Simulation summary

| formula | space group | system | theory | remark | result |
|---|---|---|---|---|---|
| Mg5Ag2Ga | Pbam, no. 55 | - | r2SCAN | - | cell volume per atom 19.1 Å^3/atom |
| alpha-rubidium oxalate | - | - | r2SCAN | - | band gap pressure coefficient -43.3 meV/GPa; calculated dE_g/d ln V 1.12 eV; calculated change in the smallest direct energy gap per unit volumetric strain 0.74 eV; bulk modulus −V(∂P/∂V) 25.9 GPa |
| tantalum dioxide (TaO2) | P42/mnm, no. 136 | with the lattice vectors of VO2 | PBEsol | without LO-TO splitting | top zone-centre optical mode 975 cm^-1 |
| RbNaTl2Br8 | I-4, no. 82 | - | HSE06 | - | calculated electronic band gap 2.57 eV |
| TiPt9In2 | P4/mmm, no. 123 | - | r2SCAN | - | interband ε2 at 0.5 eV 30; interband ε2 at 0.75 eV 41; interband ε2 at 1 eV 35; interband ε2 at 1.25 eV 36; interband ε2 at 1.5 eV 40; interband ε2 at 2 eV 43 |
| HfTa2Pd9 | I4/mmm, no. 139 | - | r2SCAN | - | interband ε2 at 3 eV 28; interband ε2 at 5 eV 10 |
| Ta2TiSiC4 | P3m1 | P3m1 order with 30% unlike pairs | rSCAN | doubtful: it includes the strain energy of another functional's geometry | enthalpy of formation -0.17 eV per atom |
| rhombohedral Ba3As2O8 (01-12)/rhombohedral SrCN2 (01-12) heterointerface | - | - | r2SCAN+rVV10 with HSE06 band edges | - | valence-band edge of Ba3As2O8 above that of SrCN2 -1.67 eV; conduction-band edge of Ba3As2O8 above that of SrCN2 0.20 eV |